tetragonal NaLi2AsSe4 (I-42m, #121)
functional: r2SCAN+rVV10 shifted to the HSE06 gap
refractive index at long wavelengths: 2.36
electronic permittivity: 5.56
refractive index at 589 nm: 2.57
birefringence at long wavelengths: 0.095
birefringence at 589 nm: 0.128
onset of direct absorption at 1 per μm: 2.60 eV

orthorhombic La2Br4ICl (Amm2, #38)
functional: hybrid DFT (HSE06)
calculated smallest direct gap: 3.428 eV

orthorhombic Ba2TiAs3 (Cmcm, #63)
functional: r2SCAN+rVV10
mean Bader basin volume (Ba): 28.2 Å³
mean Bader basin volume (Ti): 11.3 Å³
mean Bader basin volume (As): 34.0 Å³

pilsenite (Bi4Te3) (R-3m, #166)
functional: DFT-PBEsol
bulk modulus: 42 GPa

monoclinic antimony(V) fluoride (SbF5) (C2/c, #15)
functional: r2SCAN+rVV10
elastic constant (C46): -1.7 GPa

spinel ZnIn2O4 (Fd-3m)
functional: DFT (r2SCAN)
strongest infrared line: 362 cm-1
strongest infrared line's intensity: 3401 km/mol
total infrared intensity: 4153 km/mol
highest polar longitudinal frequency: 578 cm-1

cubic KHgTlTe (F-43m, #216), point defect I_Te, substitution level 1/8
functional: DFT-PBEsol
remark: doubtful
substitution energy: -0.38 eV

trigonal In2UO6 (P321, #150)
functional: DFT (r2SCAN)
calculated band gap: 2.17 eV

orthorhombic PtI2Cl2 (Cmmm, #65)
functional: r2SCAN+rVV10
quadrupole coupling size (Cl): 55.8 MHz
highest NQR line (Cl): 27.9 MHz

monoclinic Sc2W2Si2C (C2/m, #12)
functional: DFT (r2SCAN)
mean Bader basin volume (Sc): 11.1 Å³
mean Bader basin volume (W): 17.9 Å³
mean Bader basin volume (Si): 20.1 Å³
mean Bader basin volume (C): 14.0 Å³

rhombohedral K3TeO3F3 (R3, #146)
functional: DFT (r2SCAN)
elastic constant (C15): -2.6 GPa

orthorhombic germanium monotelluride (GeTe) (Pnma, #62), 600 K
functional: r2SCAN+rVV10
lattice thermal conductivity: 1.4 W/(m K)
isotopically pure lattice thermal conductivity: 1.4 W/(m K)
lattice thermal conductivity in 100 nm grains: 1.2 W/(m K)
lattice thermal diffusivity: 0.96 mm²/s
isochoric heat capacity: 1.45 MJ/(m³ K)
heat capacity weighted anharmonic linewidth percent of frequency: 3.0

trigonal Mo3Se2S4 (P3m1, #156)
functional: r2SCAN+rVV10
electron density of states mass: 2.1 m_e
effective density of conduction states at 300 K: 7.7e+19 per cm³
distance to the next conduction band: 0.01 eV
hole mass: 1.0 m_e
hole density of states mass: 1.1 m_e
effective density of valence states at 300 K: 2.8e+19 per cm³

chalcostibite copper antimony disulphide (Pnma, #62), point defect Sn_Sb, under the most favorable growth conditions for the defect
functional: r2SCAN+rVV10 with HSE06 band edges
formation energy with Fermi level at valence band top (charge 0): 1.01 eV
formation energy with Fermi level at valence band top (charge -1): 1.04 eV

tetragonal Y5Sc4Ga4 (I4/m, #87)
functional: DFT (r2SCAN)
resistivity times mean free path along worst axis: 43.8 ×10⁻¹⁶ Ω m²
spin polarisation of current: -4 %

Sr3Ge2B6O16 (P-1), B on Ge's site
functional: r2SCAN with HSE06 band edges
remark: further charges may be stable
zero phonon line (electron capture at charge 0): 4.60 eV
relaxation energy (electron capture at charge 0): 1.58 eV
mean phonon energy (electron capture at charge 0): 100 meV
lower bound on the Huang Rhys factor (electron capture at charge 0): 15.9
classical barrier to nonradiative capture (electron capture at charge 0): 1.44 eV
emission peak if radiative (electron capture at charge 0): 3.02 eV